Computed values

Bi2Ge2O7 (space group C2/m) by r2SCAN (remark: elastically unstable) => elastic constant C44 41.6 GPa, elastic constant C55 66.3 GPa, elastic constant C66 5.2 GPa, elastic constant C15 -13.2 GPa, elastic constant C25 29.1 GPa, elastic constant C35 12.8 GPa
Pd8SiSb2 (space group C2/m) by r2SCAN => elastic constant C44 35.2 GPa, elastic constant C55 21.8 GPa, elastic constant C66 32.5 GPa, elastic constant C15 -18.7 GPa, elastic constant C25 13.6 GPa, elastic constant C35 11.7 GPa
GaV3C (space group Cmcm) by r2SCAN => elastic constant C44 65.1 GPa, elastic constant C55 113 GPa, elastic constant C66 157 GPa
Cr6CN3 (space group P1) by r2SCAN => elastic constant C24 -22.8 GPa, elastic constant C25 7.3 GPa, elastic constant C26 8.1 GPa, elastic constant C34 -20.5 GPa, elastic constant C35 14.2 GPa, elastic constant C36 5.5 GPa